Simulation summary

crystal	symmetry	theory	result
cubic LiZrCd2	Fm-3m	r2SCAN	unit cell volume (Z = 4) 318.4 Å³
rhombohedral NaSrCaInBr6	R3	MACE-MPA-0 (machine-learned potential)	unit cell volume (hexagonal axes) 1088 Å³; number of atoms in the cell 30
tetragonal Ag2CdGeTe4	I-42m	r2SCAN	unit cell volume (16 atoms) 516.2 Å³
KSbSe2	R-3m	r2SCAN	unit cell volume (hexagonal axes, 12 atoms) 352.6 Å³
triclinic C14H14N4O4	P-1	HSE06+D3(BJ)	unit cell volume (Z = 1) 342.8 Å³
rhombohedral Sr4SnTe5	R-3m	PBEsol	unit cell volume (hexagonal axes, Z = 3) 1057 Å³
hexagonal arsenic pentafluoride	P63/mmc	r2SCAN	unit cell volume 176.9 Å³; number of atoms in the cell 12
Sr2MnNi3As4	P-4m2	r2SCAN	unit cell volume 179.2 Å³; number of formula units Z 1
orthorhombic La2Co2Cu	Immm	r2SCAN	unit cell volume (Z = 2) 199.3 Å³; volume per atom 19.93 Å³
tetragonal LaMnTiGe2	I-4m2	PBEsol	unit cell volume 187.6 Å³; number of atoms in the cell 10
triclinic AgMgVSO3	P1	r2SCANh	unit cell volume 122.9 Å³; number of formula units Z 1; volume per atom 17.56 Å³
monoclinic Ba2NiI	P21/m	PBEsol	unit cell volume (8 atoms) 289.2 Å³
Sn2HfZrO6	R3m	PBEsol	unit cell volume (hexagonal axes) 427.2 Å³; number of formula units Z 3
Ba2Pt3O8	R-3m	PBE	unit cell volume (hexagonal axes) 622.0 Å³; number of formula units Z 3; volume per atom 15.95 Å³
orthorhombic BaSr2CaS4	Cmmm	HSE06	unit cell volume 442.6 Å³; number of formula units Z 2
NiAs-type platinum monobismuthide	-	r2SCAN+rVV10	unit cell volume (Z = 2) 90.72 Å³